Simulation summary

BaPd₂SnS₄ (C2) was studied in hybrid DFT (HSE06), where its calculated least direct gap equals 1.62 eV, its calculated band gap with spin-orbit coupling equals 1.14 eV and its calculated least direct gap with spin-orbit coupling equals 1.56 eV. K₃IrO₅ (P3₁21) was studied in hybrid DFT (HSE06), where its calculated least direct gap equals 2.24 eV. DyO(NO₃) (Aem2) was studied in hybrid DFT (HSE06) (remark: 4f levels left out), where its calculated least direct gap equals 5.17 eV and its calculated band gap with spin-orbit coupling equals 5.00 eV. TlHoSe2 (R-3m) was studied in r2SCAN+rVV10 (remark: 4f levels left out), where its calculated least direct gap equals 2.35 eV, its calculated band gap with spin-orbit coupling equals 1.30 eV and its calculated least direct gap with spin-orbit coupling equals 2.18 eV. Within hybrid DFT (HSE06), Tl3BaCd2Cl3F6 (Cmcm) is found to have a calculated least direct gap of 3.34 eV. Within hybrid DFT (HSE06), BaCuZn₂F₈ (P-1) is found to have a calculated least direct gap of 4.76 eV. Within hybrid DFT (HSE06), CsBaSbF₆ (P3) is found to have a calculated least direct gap of 6.57 eV, a calculated band gap with spin-orbit coupling of 6.23 eV and a calculated least direct gap with spin-orbit coupling of 6.48 eV. Within hybrid DFT (HSE06), a random alloy of Ag₃As₀.₇₅P₀.₂₅O₄ (P-43n) (remark: The cell didn't keep the structure that is given, since the atoms of one kind of site moved 0.27 Å together, so its values are those of a distorted form) is found to have a calculated least direct gap of 1.73 eV. Within hybrid DFT (HSE06), Rb3CeU2S6 (C2/m) is found to have a calculated least direct gap of 0.80 eV. Within hybrid DFT (HSE06), CaZrCl₆ (P-31c) is found to have a calculated least direct gap of 4.92 eV and a calculated band gap with spin-orbit coupling of 4.82 eV. Within hybrid DFT (HSE06), dihydrogen monoxide (C222₁) is found to have a calculated least direct gap of 7.31 eV and a calculated band gap with spin-orbit coupling of 6.89 eV. Experimentally, H2O (ice, P63/mmc) has an optical gap of 7.4 eV (ultraviolet absorption edge). Cr₂O(PO₄)₂ (Pnma) was studied in hybrid DFT (HSE06), where its calculated least direct gap equals 0.54 eV.